Simulation summary

PBEsol+DMFT at 600 K with a fixed double counting, paramagnetic gives V5Pd2Au4 [I4/mmm, No. 139] (double counting: fixed, bands: pbesol, kelvin: 600) a paramagnet's gap by DMFT of 0.0 eV, a mass enhancement by DMFT of 2.16, an electronic heat capacity coefficient γ by DMFT, per formula unit of 98.7 mJ/(mol K²), a paramagnet's largest lasting local moment along one axis by DMFT of 1.58 μB and a largest instantaneous local moment along one axis by DMFT of 2.42 μB.